Calculated properties

## Fe4Cd3Ge (iron cadmium germanide) (space group P4/mmm), same cell size and shape as Fe4Al3Ge
r2SCAN results
remark: doubtful: it relaxed to a cell whose proportions differ from the given one's by over 8%
density of states within about 0.2 eV of the Fermi level: 0.788 states/eV per atom
spin polarisation near the Fermi level: -53.29 %
elastic constant C11: 229.3 GPa
elastic constant C12: 145.6 GPa
elastic constant C13: 247.7 GPa
elastic constant C33: 225.4 GPa